Computed values

zinc-blende InP (F-43m), Be on In's site next to P on In's site
functional: HSE
E_bind (positive means attraction) for EF at the VBM: 0.49 eV
E_bind (positive means attraction) for EF at midgap: 0.49 eV
E_bind (positive means attraction) for EF at the CBM: 0.17 eV
E_bind (positive means attraction) for neutral defects: 1.43 eV

tilasite (CaMgAsO4F), external pressure of 8 GPa
functional: r²SCAN
static dielectric constant κ: 9.3